First-principles data

Calculations on ruthenium diselenide [Pnnm] with r2SCAN+rVV10 yield a frequency of the strongest Raman line of 200 cm⁻¹, a scattering efficiency of the strongest Raman line above 50 cm⁻¹ of 18988.4 10⁻⁹ per cm and steradian, a scattering efficiency of all the Raman lines above 50 cm⁻¹, longitudinal ones aside of 25920.2 10⁻⁹ per cm and steradian, a share of the strongest Raman line in the area of all above 50 cm⁻¹, longitudinal ones aside of 73 % and a highest vibration at Γ, without the longitudinal shift of 286 cm⁻¹.